Task: estimate the MS0 result for orthorhombic SrScAgS₃ [Cmcm, No. 63].
Answer: unit cell volume (24 atoms) 519.4 Å³

Task: estimate the PET-OMAD-S (machine-learned potential) result for tetragonal Ga₄AsPN₂ [P-42m, No. 111].
Answer: unit cell volume (8 atoms) 127.0 Å³ and volume per atom 15.87 Å³

Task: estimate the DFT-r2SCAN result for triclinic ordered CdAs₁.₂₅P₀.₇₅ [P1, No. 1].
Answer: unit cell volume 312.2 Å³ and number of atoms in the cell 12

Task: estimate the WC result for hexagonal CaSb [P6₃/mmc, No. 194] (remark: doubtful: the k-mesh, or the interpolation on it, may be too coarse).
Answer: unit cell volume 126.2 Å³ and number of formula units Z 2

Task: estimate the HSE06+D3 result for monoclinic benzene chromium tricarbonyl [P2₁/m, No. 11].
Answer: unit cell volume 424.1 Å³ and number of formula units Z 2

Q: What does DFT-r2SCAN give for Ni25RhPt5AuGe30BAs [Pm]?
A: The unit cell volume (64 atoms) is 889.0 Å³.

Task: estimate the DFT-r2SCAN result for tetragonal Sr₂Ir₂CdSi [P4mm, No. 99].
Answer: unit cell volume (6 atoms) 147.2 Å³

Q: What does MACE-MPA-0 (machine-learned potential) give for orthorhombic PdSn [Pnma, No. 62]?
A: The unit cell volume (Z = 4) is 159.5 Å³ and the volume per atom is 19.94 Å³.

Task: estimate the BEEF-vdW result for rhombohedral InB₃N₃As [R3m, No. 160].
Answer: unit cell volume (hexagonal axes) 251.4 Å³ and number of formula units Z 3

Task: estimate the EAM (force field) result for B2 Mo₀.₅W₀.₅.
Answer: unit cell volume (2 atoms) 31.80 Å³

Task: estimate the DFT (LDA) result for hexagonal CsLiSe [P-6m2, No. 187].
Answer: unit cell volume (Z = 1) 85.49 Å³

Q: What does r²SCAN+U give for double perovskite Sr₂MnTeO₆ [P2₁/c, No. 14]?
A: The unit cell volume is 260.8 Å³ and the number of formula units Z is 2.

Task: estimate the DFT-PBEsol result for orthorhombic V₅Ru [Cmmm, No. 65].
Answer: unit cell volume 155.8 Å³ and number of formula units Z 2

Q: What does AM05 give for hexagonal FeMg₆Ge₂ [P-62m, No. 189]?
A: The unit cell volume (Z = 1) is 167.9 Å³.

Task: estimate the r²SCAN+U result for LiNiFeV2O8 [P1].
Answer: unit cell volume 145.9 Å³ and number of atoms in the cell 13

Q: What does PET-OMAD-S (machine-learned potential) give for L12 TiPt₃ [Pm-3m, No. 221]?
A: The unit cell volume (Z = 1) is 59.20 Å³ and the volume per atom is 14.80 Å³.

Task: estimate the DFT-PBEsol result for In3NbTe2 [I4/mmm].
Answer: unit cell volume 325.2 Å³ and number of atoms in the cell 12

Q: What does N12 give for rhombohedral FrPbF₃ [R3c, No. 161]?
A: The unit cell volume (hexagonal axes, Z = 6) is 678.3 Å³ and the volume per atom is 22.61 Å³.

Q: What does HSE12s give for ScMnCo4 [F-43m]?
A: The unit cell volume (Z = 4) is 372.2 Å³.

Task: estimate the DFT-PBEsol result for cubic Hf₄Ta₄MnRu₇ [P-43m, No. 215].
Answer: unit cell volume 252.2 Å³ and number of atoms in the cell 16

Task: estimate the r²SCAN+rVV10 result for tetragonal CaCo₂Si₃ [I4/mmm, No. 139].
Answer: unit cell volume (24 atoms) 357.8 Å³

Task: estimate the SevenNet-l3i5 (machine-learned potential) result for tetragonal RbIF [I4/mmm, No. 139].
Answer: unit cell volume (Z = 4) 379.1 Å³ and volume per atom 31.59 Å³

Q: What does vdW-DF3-opt2 give for triclinic SbTeSe [P-1, No. 2]?
A: The unit cell volume (Z = 2) is 179.3 Å³ and the volume per atom is 29.89 Å³.

Task: estimate the DFT-PBE result for monoclinic LaLuY₂O₆ [Pm, No. 6].
Answer: unit cell volume 143.6 Å³ and number of atoms in the cell 10